compound; symmetry; method; result
YMo2Fe2; I4/mmm; r2SCAN; "yttrium electric field gradient (Vzz) 0.46 ×10²¹ V/m²; ηQ(Y) 0.00; molybdenum electric field gradient (Vzz) 7.66 ×10²¹ V/m²; ηQ(Mo) 0.00; Mo quadrupolar coupling magnitude 4.07 MHz; highest Mo NQR frequency 1.22 MHz"
AgK3O9Pu2; P-3m1, #164; r2SCAN+U; "energy above the convex hull 74 meV atom⁻¹; D_calc 6.25 g/cm^3"